DFT results

We ran r²SCAN+U on NiTi13O28 (space group #12) and found that its theoretical density is 4.32 g/cm3. When Ba5Sr5Bi6 (space group #38) is calculated with r²SCAN+rVV10, the net spin magnetisation including spin-orbit coupling is 1.96 μB per formula unit. When KCNSe (010) (space group #57) (13.4 Å thick) is calculated with r2SCAN, the surface energy γ is 0.20 J m⁻². We ran r2SCAN on Cm2Ti2O5S2 (space group #139) and found that its O 2p electron count per atom (filled states) is 4.8, its centre of gravity of the occupied O 2p states with respect to the top of the valence band is -4.06 eV, its S 3p electron count per atom (filled states) is 4.6 and its centre of gravity of the occupied S 3p states with respect to the top of the valence band is -1.88 eV. When the Pt(001)–Al2O3(01−12) (corundum type) interface is calculated with r²SCAN+rVV10 (remark: this method failed a lab check: a work of adhesion's change between two substrates), the work of separation is 1.47 J m⁻², the work of adhesion (lesser of the work of separation and twice the metal surface energy) is 1.47 J m⁻² and the Young–Dupré contact angle is 114 degrees. Experiment gives Pt on Al2O3 (α) a work of adhesion of 2.16 J/m² ((0001) face, liquid metal, sessile drop). We ran r2SCAN on the neutral B vacancy in Y3WB7 (space group #63) (4c site (0, 0.46, 0.25), under B-rich conditions) and found that its unrelaxed defect formation energy is 2.93 eV. When Sc6C2O2N (space group C2/m) is calculated with r2SCAN, the bare conduction-electron plasma energy Ep is 2.86 eV, the smallest eigenvalue of the unscreened plasma frequency tensor is 2.65 eV, the position of the lowest plasmon resonance is 12.81 eV, the solar absorptance αs (opaque) is 66 %, the visible light transmittance of a 10 nm film is 49 % and the spectral width of the indefinite-permittivity range is 0.00 eV. We ran r2SCAN on NpTaO5 (space group #15) and found that its electron DOS effective mass is 4.4 mₑ, its electron effective density of states (Nc) at 300 K is 2.3e+20 cm^-3, its spacing of the two lowest conduction bands in the spin channel of the CBM is 0.02 eV, its mh* is 38 mₑ, its hole density-of-states effective mass is 21 mₑ and its effective density of states in the valence band at 300 K is 2.4e+21 cm^-3.